| crystal | space group | theory | result |
|---|---|---|---|
| Ca2 Hf1 O4 | Pbam, #55 | SOGGA11 | cell volume 191.3 Å³; number of atoms in the cell 14 |
| Cs2CuYBr6 | Fm-3m | MACE-MPA-0 (machine-learned potential) | cell volume 1377 Å³; number of formula units Z 4 |
| rhombohedral boron carbide | R-3m, #166 | PBE0 | cell volume (hexagonal axes, 45 atoms) 328.9 Å³; volume per atom 7.310 Å³ |
| F2 Lu1 O6 Sc1 Se2 | Pm, #6 | DFT (r2SCAN) | cell volume 181.9 Å³; number of formula units Z 1; volume per atom 15.15 Å³ |
| Nb8 O7 Tc4 V2 | P4/mmm, #123 | DFT (r2SCAN) | cell volume 271.7 Å³; number of formula units Z 1 |
| Hg2 Pb1 Te4 Zn1 | R3m, #160 | hybrid DFT (HSE06) | cell volume (hexagonal axes) 873.2 Å³; number of atoms in the cell 24; volume per atom 36.38 Å³ |
| Cl2 Hg1 Pb2 Te2 | C2/m, #12 | DFT (LDA) | cell volume 395.5 Å³; number of formula units Z 2; volume per atom 28.25 Å³ |
| tetragonal PbTiO3 | P4mm | DFT-PBEsol | cell volume (Z = 1) 62.93 Å³ |
| orthorhombic dinickel silicide | - | DFT-PBE | cell volume 132.6 Å³; number of atoms in the cell 12 |
| alpha-titanium monoxide | - | SevenNet-0 (machine-learned potential) | cell volume 216.0 Å³; number of formula units Z 10 |
| Tl4SiSe4 | C2/c | r2SCAN+rVV10 | cell volume (72 atoms) 2084 Å³ |
| Fe2 O5 Rb3 | Cm, #8 | r2SCAN+U | cell volume (20 atoms) 447.0 Å³ |